First-principles data

cubic antiperovskite Ca3SnO
functional: B1WC
unit cell volume: 109.2 Å³
number of atoms in the cell: 5

ordered Sn0.25Ge0.75 (No. 5)
functional: r²SCAN
unit cell volume: 616.9 Å³
number of atoms in the cell: 24

Sc2Al (No. 139)
functional: r²SCAN
conventional cell volume: 127.7 Å³
number of formula units Z: 2
volume per atom: 21.28 Å³

LuSc2ZnN (No. 123)
functional: HISS
volume of the unit cell: 89.34 Å³
number of formula units Z: 1

Pb3STe2 (No. 12)
functional: PBEsol
cell volume: 367.4 Å³
number of atoms in the cell: 12

GeBi2Se4 (No. 160)
functional: r²SCAN+rVV10
conventional cell volume (hexagonal axes, Z = 3): 573.5 Å³
volume per atom: 27.31 Å³

BeAg2GeSe4 (No. 42)
functional: PBEsol
unit-cell volume: 720.1 Å³
number of atoms in the cell: 32

FeNiB2 (No. 11)
functional: PBEsol
volume of the unit cell (8 atoms): 61.53 Å³

Cs2NiCl5 (I4mm)
functional: PET-OMat-S (machine-learned potential)
unit cell volume (16 atoms): 556.2 Å³
volume per atom: 34.76 Å³

MnAs4 (No. 2)
functional: SevenNet-l3i5 (machine-learned potential)
remark: doubtful
cell volume: 195.5 Å³
number of atoms in the cell: 10
volume per atom: 19.55 Å³

Rb3Y2InS6 (C2/m)
functional: r²SCAN+rVV10
volume of the unit cell: 633.4 Å³
number of formula units Z: 2
volume per atom: 26.39 Å³

WNbCN (No. 51)
functional: PET-OMat-S (machine-learned potential)
unit-cell volume: 85.68 Å³
number of formula units Z: 2
volume per atom: 10.71 Å³

Sn2SbNbO6 (No. 123)
functional: SevenNet-0 (machine-learned potential)
unit cell volume (10 atoms): 144.8 Å³
volume per atom: 14.48 Å³

SnSi5Ge6 (No. 115)
functional: PET-OMAD-S (machine-learned potential)
unit-cell volume: 267.6 Å³
number of formula units Z: 1
volume per atom: 22.30 Å³

La6Co3Te (No. 11)
functional: r²SCAN
unit cell volume (Z = 2): 569.8 Å³

K4PbO4 (No. 2)
functional: PBEsol
volume of the conventional unit cell (18 atoms): 373.0 Å³

Mg3RuO5 (Pmma)
functional: r²SCAN
cell volume V: 761.8 Å³
number of formula units Z: 8

Ga4P3N (No. 160)
functional: PBEsol
cell volume V (hexagonal axes): 428.9 Å³
number of formula units Z: 3

RbCsSc2S4 (No. 187)
functional: TM
cell volume: 197.5 Å³
number of formula units Z: 1

Ba3PBr3 (No. 65)
functional: r²SCAN
volume of the conventional unit cell: 1146 Å³
number of formula units Z: 4

LaNiGe (No. 129)
functional: r²SCAN
unit cell volume (6 atoms): 125.8 Å³
volume per atom: 20.96 Å³

Ti5Pt3 (No. 65)
functional: r²SCAN+SOC
volume of the unit cell (16 atoms): 251.7 Å³

MgScGaO4 (No. 160)
functional: optB86b-vdW
cell volume (hexagonal axes): 239.0 Å³
number of formula units Z: 3

W3Co3Al2 (No. 155)
functional: EAM (force field)
cell volume V (hexagonal axes, 24 atoms): 358.0 Å³

W3Mo2Ru (No. 38)
functional: r²SCAN
unit-cell volume: 186.8 Å³
number of atoms in the cell: 12
volume per atom: 15.57 Å³

cubic lead(II) titanate
functional: PBEsol
cell volume V: 60.30 Å³
number of formula units Z: 1

Ta2Ru3 (I4/mmm)
functional: r²SCAN
unit-cell volume (Z = 2): 156.1 Å³

CsNaO (No. 129)
functional: r²SCAN
cell volume: 128.2 Å³
number of atoms in the cell: 6
volume per atom: 21.36 Å³

CaCu4Mn3O12 (No. 204)
functional: r²SCAN
cell volume V (Z = 2): 386.4 Å³

GaB3N2P2 (No. 6)
functional: PET-MAD-S 1.6 (machine-learned potential)
conventional cell volume: 95.28 Å³
number of formula units Z: 1
volume per atom: 11.91 Å³

In2(NO2)Cl5 (No. 38)
functional: rev-vdW-DF2
unit-cell volume: 468.8 Å³
number of atoms in the cell: 20

HfPdCu (No. 107)
functional: PET-OMat-S (machine-learned potential)
volume of the conventional unit cell: 96.88 Å³
number of atoms in the cell: 6
volume per atom: 16.15 Å³